DFT results

As1 P2 Pd8 (No. 8)
functional: r2SCAN
mean Bader basin volume V_Bader of Pd: 15.6 Å³
mean Bader basin volume V_Bader of As: 16.1 Å³
mean Bader basin volume V_Bader of P: 12.1 Å³

CrRu (Cmmm)
functional: r2SCAN
mean Bader basin volume V_Bader of Cr: 9.8 Å³
mean Bader basin volume V_Bader of Ru: 16.2 Å³

F4 Rb1 Rh1 (No. 15)
functional: r2SCAN
mean Bader basin volume V_Bader of Rb: 24.3 Å³
mean Bader basin volume V_Bader of Rh: 12.1 Å³
mean Bader basin volume V_Bader of F: 13.4 Å³

C10H7N3S2 (No. 11)
functional: r²SCAN+rVV10
mean Bader basin volume V_Bader of C: 10.3 Å³
mean Bader basin volume V_Bader of H: 6.2 Å³
mean Bader basin volume V_Bader of N: 17.3 Å³
mean Bader basin volume V_Bader of S: 24.9 Å³

Ca3Ni4Sn4 (I-43m)
functional: r2SCAN
mean Bader basin volume V_Bader of Ca: 15.0 Å³
mean Bader basin volume V_Bader of Ni: 16.1 Å³
mean Bader basin volume V_Bader of Sn: 30.2 Å³

PbYbCuSe3 (Pnma)
functional: r2SCAN
mean Bader basin volume V_Bader of Pb: 24.9 Å³
mean Bader basin volume V_Bader of Yb: 15.2 Å³
mean Bader basin volume V_Bader of Cu: 14.0 Å³
mean Bader basin volume V_Bader of Se: 30.4 Å³

F1 Fe1 O4 P1 (No. 15)
functional: r²SCAN+U
mean Bader basin volume V_Bader of Fe: 7.0 Å³
mean Bader basin volume V_Bader of P: 2.8 Å³
mean Bader basin volume V_Bader of O: 15.3 Å³
mean Bader basin volume V_Bader of F: 14.1 Å³

monoclinic lead orthophosphate (No. 15)
functional: r²SCAN+rVV10
mean Bader basin volume V_Bader of Pb: 20.2 Å³
mean Bader basin volume V_Bader of P: 2.8 Å³
mean Bader basin volume V_Bader of O: 14.0 Å³

TiC5H5Cl3 (P21/m)
functional: r²SCAN+rVV10
mean Bader basin volume V_Bader of Ti: 8.8 Å³
mean Bader basin volume V_Bader of C: 11.0 Å³
mean Bader basin volume V_Bader of H: 6.2 Å³
mean Bader basin volume V_Bader of Cl: 33.1 Å³

Ni3 Rh2 Ti4 (No. 12)
functional: r2SCAN
mean Bader basin volume V_Bader of Ti: 9.8 Å³
mean Bader basin volume V_Bader of Ni: 14.6 Å³
mean Bader basin volume V_Bader of Rh: 19.6 Å³

Cs1 K1 Sb2 Sn2 (No. 156)
functional: r²SCAN+rVV10
mean Bader basin volume V_Bader of Cs: 40.7 Å³
mean Bader basin volume V_Bader of K: 23.8 Å³
mean Bader basin volume V_Bader of Sn: 39.2 Å³
mean Bader basin volume V_Bader of Sb: 43.5 Å³

La2Pd3AuGe4 (P-4m2)
functional: r2SCAN
mean Bader basin volume V_Bader of La: 21.8 Å³
mean Bader basin volume V_Bader of Pd: 20.2 Å³
mean Bader basin volume V_Bader of Au: 22.6 Å³
mean Bader basin volume V_Bader of Ge: 17.8 Å³

Rb2CrCl5 (P4/mmm)
functional: r²SCAN+U+rVV10
mean Bader basin volume V_Bader of Rb: 27.3 Å³
mean Bader basin volume V_Bader of Cr: 9.0 Å³
mean Bader basin volume V_Bader of Cl: 30.2 Å³

NaCuCoO4 (P2/m)
functional: r²SCAN+U
mean Bader basin volume V_Bader of Na: 8.3 Å³
mean Bader basin volume V_Bader of Cu: 7.1 Å³
mean Bader basin volume V_Bader of Co: 7.1 Å³
mean Bader basin volume V_Bader of O: 13.1 Å³

K2SnCl4F2 (C2/m)
functional: r²SCAN+rVV10
mean Bader basin volume V_Bader of K: 20.6 Å³
mean Bader basin volume V_Bader of Sn: 11.1 Å³
mean Bader basin volume V_Bader of Cl: 31.5 Å³
mean Bader basin volume V_Bader of F: 17.2 Å³

Sc3NiSi3 (C2/m)
functional: r2SCAN
mean Bader basin volume V_Bader of Sc: 11.4 Å³
mean Bader basin volume V_Bader of Ni: 15.7 Å³
mean Bader basin volume V_Bader of Si: 22.3 Å³